DFT results

Calculations on In3BN4 (space group P-43m) with GGA-PBEsol yield an average linear thermal expansion coefficient at 300 K of 4.486 10⁻⁶/K, a Grüneisen coefficient at a temperature of 300 K of 0.962, a constant-pressure heat capacity (Cp) at 300 K of 144.88 J/(mol K) and a S(298.15 K) of 147.84 J/(mol K).
Calculations on rock salt tantalum carbide (TaC) (at 2.5 GPa) with DFT-LDA yield an average linear thermal expansion coefficient at 300 K of 4.971 10⁻⁶/K, a Grüneisen coefficient at a temperature of 300 K of 1.952, a constant-pressure heat capacity (Cp) at 300 K of 36.92 J/(mol K) and a S(298.15 K) of 40.74 J/(mol K). Experimentally, TaC (Fm-3m) at ambient pressure has a linear thermal expansion coefficient of 6.3 10⁻⁶/K (mean), a heat capacity of 36.68 J/(mol K) (294.5 K) and a standard entropy of 10.1 cal/(mol K) (298 K, S298 - S0, without zero-point entropy).
Calculations on HfScB4 (space group Pmmm) with GGA-PBEsol yield an average linear thermal expansion coefficient at 300 K of 5.074 10⁻⁶/K, a Grüneisen coefficient at a temperature of 300 K of 1.301, a constant-pressure heat capacity (Cp) at 300 K of 96.42 J/(mol K) and a S(298.15 K) of 74.04 J/(mol K).
Calculations on Rb4IBr3 (space group Pm-3m) with PET-OMAD-S (machine-learned potential) yield an average linear thermal expansion coefficient at 300 K of 48.87 10⁻⁶/K, a Grüneisen coefficient at a temperature of 300 K of 1.957, a constant-pressure heat capacity (Cp) at 300 K of 214.88 J/(mol K) and a S(298.15 K) of 451.60 J/(mol K).
With PET-OMAD-S (machine-learned potential), we obtain for cubic sodium (Na) (space group Im3̄m) (at 2 GPa) an average linear thermal expansion coefficient at 300 K of 32.41 10⁻⁶/K, a Grüneisen coefficient at a temperature of 300 K of 1.076, a constant-pressure heat capacity (Cp) at 300 K of 25.10 J/(mol K) and a S(298.15 K) of 44.31 J/(mol K). Measurements on Na (Im-3m) at ambient pressure find a Grüneisen parameter of 1.25 (298 K, from thermal expansion data) and a standard entropy of 12.2 cal/(mol K) (298 K, heat capacity integration). Measurements on Na (bcc, Im-3m) at ambient pressure find a linear thermal expansion coefficient of 70.6 10⁻⁶/K (293.15 K) and a heat capacity of 6.74 cal/(mol K) (293 K).
Calculations on rock-salt BaSe (space group Fm-3m) with DFT-LDA yield an average linear thermal expansion coefficient at 300 K of 12.54 10⁻⁶/K, a Grüneisen coefficient at a temperature of 300 K of 1.410, a constant-pressure heat capacity (Cp) at 300 K of 49.64 J/(mol K) and a S(298.15 K) of 89.38 J/(mol K). In experiments on it, the standard entropy is 91 J/(mol K) (cubic).
Calculations on tetragonal CaLa (space group P4/mmm) with GGA-PBEsol yield an average linear thermal expansion coefficient at 300 K of 7.251 10⁻⁶/K, a Grüneisen coefficient at a temperature of 300 K of 0.457, a constant-pressure heat capacity (Cp) at 300 K of 51.42 J/(mol K) and a S(298.15 K) of 102.74 J/(mol K).
Calculations on half-Heusler NbRuSb (space group F-43m) with GGA-PBEsol yield an average linear thermal expansion coefficient at 300 K of 5.866 10⁻⁶/K, a Grüneisen coefficient at a temperature of 300 K of 1.622, a constant-pressure heat capacity (Cp) at 300 K of 70.41 J/(mol K) and a S(298.15 K) of 90.99 J/(mol K).